Simulation summary

Task: estimate the MACE-MPA-0+D3(BJ) (machine-learned potential) result for orthorhombic K2OsO2Br2Cl2 (space group Fmmm, no. 69).
Answer: formation energy -1.42 eV/atom

Q: What does PBEsol give for tetragonal BaScTi2O6 (space group P4/mmm, no. 123)?
A: The formation energy is -3.07 eV/atom.

Task: estimate the r2SCAN0 result for ferroelectric Sn2P2S6 (remark: it relaxed far from the starting structure).
Answer: formation energy -0.42 eV/atom

Task: estimate the r²SCAN result for rhombohedral Y2Ir3Si (space group R-3m, no. 166).
Answer: formation energy -1.01 eV/atom